DFT results

compound & symmetry & functional & result \\
\hline
ZrAsTe & Immm, No. 71 & r2SCAN+rVV10 & unit cell volume 273.0 Å³; number of atoms in the cell 12 \\
Y$_{5}$Sb$_{4}$Te & Immm, No. 71 & r2SCAN+rVV10 & unit cell volume 589.0 Å³; number of atoms in the cell 20 \\
rhombohedral As1 Br12 Nd7 & R-3, rhombohedral & r2SCAN+rVV10 & unit cell volume (hexagonal axes, Z = 3) 1948 Å³ \\
TaICl$_{3}$ & Immm, No. 71 & r2SCAN+rVV10 & unit cell volume 559.2 Å³; number of atoms in the cell 20 \\
Ag2ZrCl6 & R-3 & HSE06+D3(BJ) & unit cell volume (hexagonal axes, 27 atoms) 645.6 Å³; volume per atom 23.91 Å³ \\
Mn-Fe-Ga-Al compound Mn$_{2}$FeGaAl$_{2}$ & Pmmm, No. 47 & r2SCAN & unit cell volume (Z = 1) 81.48 Å³ \\
LiBePO$_{4}$ & I$\bar{4}$, No. 82 & r2SCAN0 & unit cell volume 134.4 Å³; number of atoms in the cell 14 \\
GaSb & I-4m2 & PBEsol & unit cell volume 91.29 Å³; number of atoms in the cell 4 \\